Calculated properties

* intermetallic V2Co3Pt4 [#12]: DFT-r2SCAN volume of the conventional unit cell 241.0 Å³, number of formula units Z 2
* Hf [Im-3m]: DFT-PBEsol volume of the conventional unit cell (2 atoms) 42.48 Å³
* Pb4CdTeSSe3 [#6]: PET-OMat-S (machine-learned potential) volume of the conventional unit cell (Z = 2) 589.8 Å³
* lithium magnesium zinc sulfide (Li8Mg3Zn3S10) [#25]: DFT-r2SCAN volume of the conventional unit cell 435.6 Å³, number of formula units Z 1, volume per atom 18.15 Å³